| Compound | Space group | Functional | Result |
|---|---|---|---|
| rubidium yttrium plutonium sulfide Rb$_3$Y$_3$PuS$_8$ | R$\bar{3}$m, No. 166 | r2SCAN+rVV10 | energy above the hull (EAH) 16 meV per atom; cohesive energy E$_c$ 5.02 eV atom⁻¹; mass density 3.95 g cm⁻³; ΔH$_f$ (incl. SOC) -2.102 eV atom⁻¹ |
| NaLuMo2O8 | I-4 | r2SCAN | E(VB) − E(VB−1) 0.00 eV |